crystal  case  theory  result
γ-Fe2WO6  -  r2SCAN+U  G 66 GPa; Young's modulus 176 GPa
romarchite (SnO)  Ga_Sn-Y_Sn complex  r2SCAN meta-GGA  (2+/0) defect level above the top of the valence band 0.08 eV